{"compound": "La5YGe4", "space_group": "Cc, monoclinic", "method": "r2SCAN", "cell volume (Z = 8) [Å³]": 2389}
{"compound": "K3BaY3Te7", "space_group": "P3m1, trigonal", "method": "r2SCAN", "volume of the conventional unit cell (14 atoms) [Å³]": 520.7}
{"compound": "MoPt3", "space_group": "I4/mmm", "method": "r2SCAN", "unit cell volume [Å³]": 121.6, "number of formula units Z": 2}
{"compound": "TaPt2", "space_group": "I4/mmm, tetragonal", "method": "r2SCAN", "cell volume V (6 atoms) [Å³]": 96.92}